Calculated properties

Compound; Space group; Theory; Remark; Energy difference ΔE with respect to the P3̄m1 phase [meV atom⁻¹]
Ti6In2O; Fm-3m; HSE06; doubtful: it includes the strain energy of another functional's geometry; 19.24